Simulation summary

crystal  symmetry  theory  N(E_F) [per eV per atom]
LaRh3Sn2  P6/mmm  r2SCAN  0.42
Ag5F2  C2/m  r2SCAN  0.16
ZrSc2La  R3m  r2SCAN  1.07
Sc2PtSi3  Fmmm  r2SCAN  0.47
Y2Ni3ZnGa4  P-4m2  r2SCAN  0.58
Pd2AuIn  Pmma  r2SCAN  0.25
InZnCu6  P-6m2  r2SCAN  0.28
RhSr4Br3  P2/c  r²SCAN+rVV10  0.22